| Formula | Space group | Case | Method | Mean isomer shift against Ru metal [mm/s] |
|---|---|---|---|---|
| Ru6Ta5Sb | #71 | Mössbauer hyperfine parameters of 99Ru | r²SCAN | -0.14 |
| MoRu3P2 | Pmc21 | 99Ru Mössbauer spectrum | r²SCAN | -0.42 |
| RuTaSe4 | #31 | Mössbauer hyperfine parameters of 99Ru | r2SCAN+rVV10 | -0.43 |